First-principles data

formula	symmetry	case	functional	result	measured
Ta3AlC2	P63/mmc	electrons	HSE06 + SOC	thermopower at 300 K for a doping level of 1e+18 cm⁻³ -19 uV/K; thermopower at 300 K for a doping level of 1e+19 cm⁻³ -23 uV/K; thermopower at 300 K for a doping level of 1e+20 cm⁻³ -43 uV/K; thermopower at 300 K for a doping level of 1e+21 cm⁻³ -41 uV/K	-
tungsten oxytetrafluoride	P1̄	-	optB86b-vdW	E_form -2.67 eV/atom	WOF4 (monoclinic, C2/m): formation enthalpy -1445 kJ/mol
Co3RuSb8	P2/m	-	r²SCAN	theoretical energy gap including spin-orbit interaction 0.00 eV	-
Na₂(NH₃)₃BC₃N₃	Cmc2₁	-	r2SCAN + SOC	spin splitting ΔEVB 0.00 meV; conduction-band spin splitting 0.00 meV	-